Computed values

[DFT-PBEsol] Zr2WAu in P4/mmm: lowest zone-centre optic mode frequency (negative when imaginary) = 96.98 1/cm
[DFT-PBEsol] NiCuAl in Imma: lowest zone-centre optic mode frequency (negative when imaginary) = -111.6 1/cm
[SevenNet-0 (machine-learned potential)] NbNi2 in Cmcm, -0.8% biaxial strain in the (001) plane: lowest zone-centre optic mode frequency (negative when imaginary) = 94.90 1/cm
[DFT-r2SCAN] HP3-silicon(IV) sulfide, -0.5% uniaxial strain along [100]: lowest zone-centre optic mode frequency (negative when imaginary) = 125.2 1/cm